{"formula": "CoGa3Si2O10", "sg": "P2_12_12", "xc": "r2SCAN meta-GGA", "net magnetisation [μB per formula unit]": 0.00}
{"formula": "Ca4La5Ge10", "sg": "Cmmm", "xc": "r2SCAN meta-GGA", "total spin moment per formula unit [μB]": 0.00}
{"formula": "LaNdCo3", "sg": "Cmc2_1", "xc": "r2SCAN meta-GGA", "remark": "4f moments left out", "magnetic moment [μB per formula unit]": 0.00}
{"formula": "LuCrAsS", "sg": "P4/nmm", "xc": "SCAN", "magnetic moment [μB per formula unit]": 0.00}
{"formula": "LuTiO3", "sg": "Cc", "xc": "r²SCAN+U", "magnetic moment [μB per formula unit]": 0.33}
{"formula": "BaY2FeO6", "sg": "R-3", "xc": "r2SCAN meta-GGA", "remark": "doubtful; another spin order may be lower", "net magnetic moment per f.u. [μB]": 4.0}
{"formula": "Pd5In4", "sg": "I4/mmm", "xc": "r2SCAN meta-GGA", "net magnetic moment [μB per formula unit]": 0.00}
{"formula": "PdSi3", "sg": "P31m", "xc": "r2SCAN meta-GGA", "total spin moment per formula unit [μB]": 0.00}
{"formula": "Fe2MnGa", "sg": "Fm-3m", "xc": "RPBE", "remark": "in its own antiferromagnetic order", "total magnetic moment [μB/formula unit]": 0.00}
{"formula": "inverse Heusler Mn2NiGa", "sg": "F-43m", "xc": "HSE06 hybrid DFT", "net magnetisation [μB per formula unit]": 9.00}
{"formula": "Zn2PdO4", "sg": "Cmmm", "xc": "HSE06 hybrid DFT", "total magnetic moment [μB per formula unit]": 0.00}
{"formula": "SrW6O12", "sg": "R-3", "xc": "r2SCAN meta-GGA", "magnetic moment per formula unit [μB]": 0.00}
{"formula": "TlCo3S5", "sg": "P2_1/m", "xc": "r²SCAN+rVV10", "magnetic moment [μB per formula unit]": 0.00}
{"formula": "EuNb4S5", "sg": "P-6m2", "xc": "r2SCAN meta-GGA", "remark": "the magnetic order is undecided", "magnetic moment per formula unit [μB]": 7.78}
{"formula": "Ca8Mg5Fe2Si16O48", "sg": "C2", "xc": "r²SCAN+U", "net moment [μB/formula unit]": 0.00}
{"formula": "HfNbInC", "sg": "P6_3mc", "xc": "r2SCAN meta-GGA", "magnetic moment per formula unit [μB]": 0.00}
{"formula": "L10 iron platinum", "sg": "P4/mmm", "xc": "PBE+D3", "remark": "in its own antiferromagnetic order", "net magnetic moment per f.u. [μB]": 0.00}
{"formula": "cementite (triiron carbide)", "xc": "revPBE+D3", "net moment [μB/formula unit]": 5.4}
{"formula": "Ni5SiSe2", "sg": "I4/mmm", "xc": "r²SCAN+rVV10", "total spin moment per formula unit [μB]": 0.00}
{"formula": "La8Ge5Bi", "sg": "I-4", "xc": "DFT (PBEsol)", "magnetic moment per formula unit [μB]": 0.00}
{"formula": "Rb3CrF6", "sg": "Fm-3m", "xc": "vdW-DF", "magnetic moment per formula unit [μB]": 3.0}
{"formula": "lithium orthomolybdate", "sg": "I-4", "xc": "HSE06 hybrid DFT", "total magnetic moment per formula unit [μB]": 0.00}
{"formula": "MgRuP", "sg": "Pnma", "xc": "r2SCAN meta-GGA", "total spin moment per formula unit [μB]": 0.00}
{"formula": "VSn3S2Se6", "sg": "P2/m", "xc": "rMGGAC", "remark": "doubtful: the run may have ended in a false, metastable or unconverged electronic or spin state; another spin order may be lower", "net magnetic moment per f.u. [μB]": 1.17}
{"formula": "CoGeTe", "sg": "R3", "xc": "r2SCAN meta-GGA", "remark": "the magnetic order is undecided", "magnetic moment [μB per formula unit]": 0.00}
{"formula": "AcBiTe", "sg": "I4/mmm", "xc": "r2SCAN meta-GGA", "total spin moment [μB per formula unit]": 0.00}
{"formula": "B33 ZrNi", "sg": "Cmcm", "xc": "r²SCAN+rVV10", "net magnetic moment [μB/formula unit]": 0.00}
{"formula": "Cs2Ga2Te5", "sg": "C2/c", "xc": "DFT (PBEsol)", "net magnetic moment [μB per formula unit]": 0.00}
{"formula": "Fe3CoPtNi7", "sg": "Pmmm", "xc": "HSE06 hybrid DFT", "remark": "another spin order may be lower", "net moment per formula unit [μB]": 18.03}
{"formula": "Mg2GeCo3O6", "sg": "P3m1", "xc": "DFT (PBE)", "remark": "another spin order may be lower", "total spin moment [μB per formula unit]": 9.0}
{"formula": "Ba2AgTeO6", "sg": "I4/m", "xc": "r2SCAN meta-GGA", "total spin moment per formula unit [μB]": 0.00}
{"formula": "PbTm2S4", "sg": "Pnma", "xc": "r²SCAN+rVV10", "remark": "4f moments left out", "net magnetisation [μB per formula unit]": 0.00}